Calculated properties

[r2SCAN+rVV10] non-crystalline Si0.59Al0.41OxNy (N/(N+O) = 0.47) (remark: a learned potential made the glass): density = 2.93 g/cm3